Calculations on neutral V_Cl in Tl2TiFCl4 (No. 123) (32-atom cell, from the pure elements) with hybrid DFT (HSE06) (remark: doubtful: it includes the strain energy of another functional's geometry) yield a defect formation energy of 3.37 eV.
With DFT (r2SCAN), we obtain for ScZr2Cu3 (No. 123) a resistivity times mean free path along worst axis of 16.7 ×10⁻¹⁶ Ω m².
Calculations on Pu2Rh3Ga (R-3m) with DFT (r2SCAN) yield a net moment of 1.69 μB per atom.
Calculations on marcasite CoS2 with DFT (r2SCAN) yield an electrons per atom (filled shells, Co 3d) of 7.7, a band centre from the Fermi level (filled shells, Co 3d) of -2.18 eV, an electrons per atom (filled shells, S 3p) of 4.3 and a band centre from the Fermi level (filled shells, S 3p) of -5.23 eV.